First-principles data

hafnium scandium titanium arsenide Hf3ScTi4As4 (I4mm), on the lattice of Hf3ScTi4P4 by MACE-MPA-0 (machine-learned potential) => lowest optical phonon frequency at Γ (imaginary shown as negative) 91.32 1/cm
lanthanum gallium silicide LaGaSi2 (P-3m1) by PBEsol => lowest optical phonon frequency at Γ (imaginary shown as negative) 61.02 1/cm
B3AlP2Sb2 (P3m1) by r2SCAN => lowest optical phonon frequency at Γ (imaginary shown as negative) 77.64 1/cm
AlSiS (R-3m), at 4 GPa by rev-vdW-DF2 => lowest optical phonon frequency at Γ (imaginary shown as negative) 82.82 1/cm, Tr(κL)/3 at 300 K 23.07 W/mK, κ_lat ⊥ c at 300 K 29.86 W/mK, lattice thermal conductivity κL along c at 300 K 9.486 W/mK, average κL at 300 K (isotopically pure) 23.47 W/mK
intermetallic Rh2ZnAl (Fm-3m), +1% uniaxial strain along [001] by MACE-MPA-0 (machine-learned potential) => lowest optical phonon frequency at Γ (imaginary shown as negative) 179.8 1/cm
lanthanum zirconium cobalt silicide LaZrCo2Si2 (P-3m1) by PBEsol => lowest optical phonon frequency at Γ (imaginary shown as negative) 91.40 1/cm
intermetallic Sr2PtPd3 (R-3m) by PET-MAD-S 1.6 (machine-learned potential) => lowest optical phonon frequency at Γ (imaginary shown as negative) 79.46 1/cm
intermetallic Sc2Zr2Ag (I4/mmm) by PBEsol => lowest optical phonon frequency at Γ (imaginary shown as negative) 79.92 1/cm, ρph(300 K) in the ab plane 54.01 micro-ohm cm, phonon contribution to the c-axis resistivity at 300 K 79.91 micro-ohm cm, electron-phonon mass enhancement parameter λ 0.891, average distance an electron travels between collisions at 300 K 2.463 nm
Ta3AlC2 MAX phase, +1.5% uniaxial strain along [1-100] by PET-OMAD-S (machine-learned potential) => lowest optical phonon frequency at Γ (imaginary shown as negative) 48.13 1/cm
Al2B5N6P (R3m) by r2SCAN => lowest optical phonon frequency at Γ (imaginary shown as negative) 115.1 1/cm
lead zinc sulfide PbZnS2 (Pmn21) by PBEsol => lowest optical phonon frequency at Γ (imaginary shown as negative) 30.76 1/cm, average high-frequency dielectric constant 8.018, mean long-wavelength refractive index 2.832
Ag3PdCu2Sn2 (Amm2) by SevenNet-0 (machine-learned potential) => lowest optical phonon frequency at Γ (imaginary shown as negative) 39.40 1/cm